Task: estimate the r2SCAN meta-GGA result for Ni–W glass (50 at.% Ni and 50 at.% W) (remark: a learned potential made the glass).
Answer: mass density (ρ) 15.104 g/cm^3, average coordination number Z 12.34, bond length averaged over all bonds 2.663 Å and formation energy per atom (E<sub>form</sub>) 0.209 eV/atom

Task: estimate the r2SCAN meta-GGA result for Th<sub>2</sub>SnO<sub>5</sub> in #129.
Answer: calculated density 8.82 g/cm^3, energy relative to competing phases 24 meV atom⁻¹ and cohesive energy 7.14 eV/atom

Task: estimate the r²SCAN+rVV10 result for SiAlO<sub>x</sub>N<sub>y</sub> glass (Si:Al = 66:34, O:N = 40:60) (remark: a learned potential made the glass).
Answer: mass density (ρ) 2.99 g/cm^3

Q: What does r2SCAN meta-GGA give for Bi2PdO4 in P4/ncc?
A: The calculated density is 8.77 g/cm^3, the energy relative to competing phases is -15 meV atom⁻¹ and the cohesive energy is 3.96 eV/atom.
Experiment gives it a density of 8.93 g/cm³ (tetragonal, Bi2CuO4 type, X-ray density, X-ray diffraction).

Task: estimate the r2SCAN meta-GGA result for KCdCO<sub>3</sub>Cl in #187.
Answer: calculated density 3.571 g/cm^3, ⟨d<sub>NN</sub>⟩ 1.887 Å, length of lattice vector a 5.106 Å, c lattice constant 5.087 Å and avg. NN distance at the Cl site (2 neighbors) 2.543 Å

Q: What does r2SCAN meta-GGA give for Hg<sub>3</sub>BeS<sub>4</sub> in #121?
A: The calculated density is 6.84 g/cm^3, the energy relative to competing phases is 50 meV atom⁻¹ and the cohesive energy is 2.56 eV/atom.

Task: estimate the r2SCAN meta-GGA result for Pb2ZnSSe2 in I4mm.
Answer: calculated density 7.200 g/cm^3, ⟨d<sub>NN</sub>⟩ 2.586 Å, length of lattice vector a 4.222 Å, c lattice constant 17.33 Å and avg. NN distance at the Zn site (6 neighbors) 2.796 Å

Task: estimate the r²SCAN+rVV10 result for Al<sub>0.62</sub>La<sub>0.29</sub>Si<sub>0.09</sub>O<sub>1.545</sub> glass (remark: a learned potential made the glass).
Answer: mass density (ρ) 4.192 g/cm^3, Young's modulus of elasticity 101.726 GPa, average cation coordination 5.076, bond length averaged over all bonds 2.071 Å and formation energy per atom (E<sub>form</sub>) -3.383 eV/atom

Q: What does r²SCAN+rVV10 give for In<sub>4</sub>AsP<sub>3</sub> in #121?
A: The calculated density is 4.99 g/cm^3, the energy relative to competing phases is 2 meV atom⁻¹ and the cohesive energy is 3.39 eV/atom.

Q: What does r²SCAN+rVV10 give for La<sub>0.89</sub>Al<sub>0.11</sub>O<sub>1.5</sub> glass (remark: a learned potential made the glass)?
A: The mass density (ρ) is 6.00 g/cm^3.

Task: estimate the r²SCAN+rVV10 result for Ti<sub>4</sub>Te<sub>5</sub> in #12 (no spin).
Answer: calculated density 6.52 g/cm^3, cohesive energy 4.38 eV/atom and Fermi-level density of states 0.856 per eV per atom

Q: What does HSE06 hybrid DFT give for CsNa2As in R-3m?
A: The calculated density is 3.047 g/cm^3, the ⟨d<sub>NN</sub>⟩ is 3.140 Å, the length of lattice vector a is 5.060 Å, the c lattice constant is 18.71 Å and the d<sub>min</sub>(Na–any atom) is 2.970 Å.

Task: estimate the r²SCAN+rVV10 result for Zn<sub>0.52</sub>In<sub>0.29</sub>Si<sub>0.19</sub>O<sub>1.335</sub> glass (remark: a learned potential made the glass).
Answer: mass density (ρ) 5.37 g/cm^3

Task: estimate the r2SCAN meta-GGA result for SmPaO<sub>4</sub> in #141 (no spin).
Answer: calculated density 9.25 g/cm^3

Q: What does r2SCAN meta-GGA give for Cd<sub>2</sub>Zn<sub>3</sub>InGa<sub>4</sub>As<sub>5</sub>S<sub>5</sub> in #25?
A: The calculated density is 4.92 g/cm^3, the energy relative to competing phases is 28 meV atom⁻¹ and the cohesive energy is 3.12 eV/atom.

Task: estimate the r²SCAN+rVV10 result for amorphous Ge29Ga18Te53 (remark: a learned potential made the glass).
Answer: mass density (ρ) 5.406 g/cm^3, Young's modulus of elasticity 30.352 GPa, average coordination number Z 3.123, bond length averaged over all bonds 2.672 Å and formation energy per atom (E<sub>form</sub>) -0.092 eV/atom